DFT results

formula & space group & theory & atomic volume [Å^3/atom] \\
\hline
elpasolite Cs2KScCl6 & Fm-3m & r²SCAN+rVV10 & 32 \\